Simulation summary

Task: estimate the r²SCAN+rVV10 result for C10H9N3O4 [P-1].
Answer: mean Bader charge (C) 0.39 e, mean Bader charge (H) 0.23 e, mean Bader charge (O) -0.89 e and mean Bader charge (N) -0.79 e

Q: What does r²SCAN give for tetragonal Cu2SeS [#122]?
A: The field gradient Vzz (Cu) is 1.66 ×10²¹ V/m², the field gradient's asymmetry (Cu) is 0.99, the quadrupole coupling size (Cu) is 8.80 MHz, the highest NQR line (Cu) is 5.07 MHz, the field gradient Vzz (Se) is 1.17 ×10²¹ V/m² and the field gradient's asymmetry (Se) is 0.00.